Within r²SCAN+rVV10, glassy Ta₂O₅-doped TiO₂ (24.2 mol% Ta₂O₅) (remark: a learned potential made the glass) is found to have a density of 5.712 g/cm^3, a Young's modulus E of 106.527 GPa, a mean cation coordination number of 5.688, an average distance between bonded atoms of 1.952 Å and a per-atom formation energy of -3.173 eV/atom.
Within r2SCAN, Ni₃IrZr₂ (#166) is found to have a density of 10.50 g/cm^3, an avg. NN distance rNN of 2.605 Å, an a-axis lattice constant of 4.891 Å, a cell length c of 12.62 Å and an average distance from the Ni site to its 6 nearest neighbors of 2.475 Å.
Within r²SCAN+rVV10, Bi₁₅Po₂O₁₆Cl₁₅ (#99) is found to have a density of 7.84 g/cm^3, an energy above the lowest-energy combination of other phases of 41 meV/atom and a cohesive energy Ec of 3.66 eV/atom.
non-crystalline Ni₅₇Zr₃₅Si₈ was studied in r2SCAN (remark: a learned potential made the glass), where its density equals 7.635 g/cm^3 and its per-atom formation energy equals -0.414 eV/atom.
Au₃PdLa₂Si₄ (#115) was studied in r2SCAN, where its density equals 9.32 g/cm^3.
BeHg₂Te₃ (#36) was studied in r2SCAN, where its density equals 7.22 g/cm^3, its energy above the lowest-energy combination of other phases equals 18 meV/atom and its cohesive energy Ec equals 2.19 eV/atom.
RuZrF₈ (#14) was studied in r²SCAN+rVV10, where its density equals 4.78 g/cm^3, its energy above the lowest-energy combination of other phases equals 56 meV/atom and its cohesive energy Ec equals 4.94 eV/atom.
Within r2SCAN, BiPd₂Rh₂Mg₃ (#129) is found to have a density of 8.08 g/cm^3, an energy above the lowest-energy combination of other phases of 108 meV/atom, a cohesive energy Ec of 3.76 eV/atom and a Fermi-level density of states of 0.33 per eV per atom.
GaAlZnLaGe (#99) (2 + 2 superlattice) was studied in r2SCAN, where its density equals 6.198 g/cm^3, its avg. NN distance rNN equals 2.659 Å, its a-axis lattice constant equals 4.368 Å, its cell length c equals 20.98 Å, its average nearest-neighbor distance around Al (CN = 8) equals 2.842 Å and its average nearest-neighbor distance around Ga (CN = 8) equals 2.833 Å.
WIn₂N₄ (#148) (no spin) was studied in r2SCAN, where its density equals 6.66 g/cm^3 and its cohesive energy Ec equals 4.76 eV/atom.
Within r2SCAN, Al₂Ni₁₈Fe₃B₆ (#166) is found to have a density of 7.88 g/cm^3, an energy above the lowest-energy combination of other phases of 40 meV/atom, a cohesive energy Ec of 5.19 eV/atom and a Fermi-level density of states of 0.50 per eV per atom.
SnPdFeGeS₄ (#7) was studied in r²SCAN+rVV10, where its density equals 5.11 g/cm^3, its energy above the lowest-energy combination of other phases equals 128 meV/atom and its cohesive energy Ec equals 4.06 eV/atom.
MoLa₂LiO₆ (#14) was studied in r²SCAN+U, where its density equals 6.27 g/cm^3 and its energy above the lowest-energy combination of other phases equals -1 meV/atom.
AlZn₅Ti₂ (#139) was studied in r2SCAN, where its density equals 6.37 g/cm^3, its energy above the lowest-energy combination of other phases equals 0 meV/atom, its cohesive energy Ec equals 2.83 eV/atom and its Fermi-level density of states equals 0.57 per eV per atom.
glassy Al₂O₃-Y₂O₃-Ta₂O₅ (22 mol% Y₂O₃ and 19 mol% Ta₂O₅, balance Al₂O₃) was studied in r²SCAN+rVV10 (remark: a learned potential made the glass), where its density equals 4.890 g/cm^3, its Young's modulus E equals 124.765 GPa, its mean cation coordination number equals 5.266, its average distance between bonded atoms equals 1.987 Å and its per-atom formation energy equals -3.323 eV/atom.
Within r2SCAN, Ti₄ZrN (#15) is found to have a density of 5.14 g/cm^3, an energy above the lowest-energy combination of other phases of 54 meV/atom, a cohesive energy Ec of 5.55 eV/atom and a Fermi-level density of states of 0.60 per eV per atom.
Within r2SCAN, Ni₄CoAsTe₂ (#166) is found to have a density of 8.53 g/cm^3, an energy above the lowest-energy combination of other phases of 85 meV/atom, a cohesive energy Ec of 3.95 eV/atom and a Fermi-level density of states of 0.67 per eV per atom.
Within r²SCAN+U+rVV10, Fe10OF19 (Amm2) is found to have a density of 4.33 g/cm^3 and an energy above the lowest-energy combination of other phases of 10 meV/atom.
ZrHfPbCaO₆ (#8) was studied in HSE06, where its density equals 7.556 g/cm^3, its avg. NN distance rNN equals 2.157 Å, its a-axis lattice constant equals 9.912 Å, its cell parameter along the b axis equals 5.798 Å, its cell length c equals 5.756 Å and its β angle of the conventional unit cell equals 125.5 °.
Within r2SCAN, AlYTeO₆ (#149) is found to have a density of 5.28 g/cm^3, an energy above the lowest-energy combination of other phases of -11 meV/atom and a cohesive energy Ec of 5.60 eV/atom.
Within r2SCAN, NaCuO2 (C2/m) is found to have a density of 4.32 g/cm^3 and a cohesive energy Ec of 3.82 eV/atom.
Within r2SCAN, MnSi₂ (manganese disilicide) (#12) is found to have a density of 4.93 g/cm^3, a cohesive energy Ec of 4.31 eV/atom and a Fermi-level density of states of 0.115 per eV per atom. In experiments on MnSi2 (phase not stated), the density is 5.24 g/cm³ (286 K).
Within r2SCAN, BiNi₂Y₅ (#140) is found to have a density of 6.39 g/cm^3, an energy above the lowest-energy combination of other phases of 24 meV/atom, a cohesive energy Ec of 4.50 eV/atom and a Fermi-level density of states of 0.85 per eV per atom.
SiB₂S (#122) was studied in r2SCAN, where its density equals 2.81 g/cm^3, its energy above the lowest-energy combination of other phases equals 325 meV/atom and its cohesive energy Ec equals 5.05 eV/atom.